We ran r²SCAN on tetragonal Al3 Ti4 Zn1 (P4/mmm) and found that its energy above the convex hull is 0.0 meV/atom, its atomisation energy per atom is 4.27 eV atom⁻¹, its density of states at the Fermi level is 0.58 per eV per atom, its γ_band is 10.96 mJ/(mol K²) and its theoretical density is 4.40 g cm⁻³. We ran r2SCAN+U on tetragonal Ni(VO)2(PO4)2·4H2O (I4/m) and found that its C_V at 50 K is 46 J/(mol K), its C_V at 100 K is 140 J/(mol K), its C_V at 200 K is 284 J/(mol K), its C_V at 298 K is 375 J/(mol K), its C_V at 600 K is 510 J/(mol K) and its C_V at 1000 K is 575 J/(mol K). We ran PBEsol+DMFT on TiTaRe4 (F-43m) and found that its electronic specific-heat coefficient γ is 19.926 mJ/(mol K²). When amorphous Ni0.53Fe0.17Co0.16B0.14 is calculated with r²SCAN (remark: a learned potential made the glass; some cells are partly ordered), the S_vib(300 K) is 3.30 k_B per atom and the phonon zero-point energy is 43.9 meV/atom. When tetragonal La1 N1 Ni1 Si1 (P4/nmm) is calculated with PBEsol+DMFT, the electronic specific-heat coefficient γ is 4.432 mJ/(mol K²). When tetragonal Cl5 Cs1 Cu1 Tl2 (I4/mcm) is calculated with r2SCAN+rVV10, the energy above the convex hull is 27 meV/atom, the atomisation energy per atom is 3.13 eV atom⁻¹, the density of states at the Fermi level is 0.32 per eV per atom, the γ_band is 6.75 mJ/(mol K²), the theoretical density is 5.10 g cm⁻³ and the DFT+SOC formation energy is -1.294 eV atom⁻¹. When NiRh2Ir2 (Immm) is calculated with r²SCAN, the energy above the convex hull is 32 meV/atom, the atomisation energy per atom is 5.95 eV atom⁻¹, the density of states at the Fermi level is 1.16 per eV per atom, the γ_band is 13.65 mJ/(mol K²), the theoretical density is 16.17 g cm⁻³ and the DFT+SOC formation energy is -0.007 eV atom⁻¹. We ran r²SCAN on orthorhombic Al1 Ca2 Mn1 Se5 (Cmc2_1) and found that its energy above the convex hull is 70 meV/atom, its atomisation energy per atom is 4.09 eV atom⁻¹, its density of states at the Fermi level is 0.19 per eV per atom, its γ_band is 3.96 mJ/(mol K²) and its theoretical density is 4.30 g cm⁻³.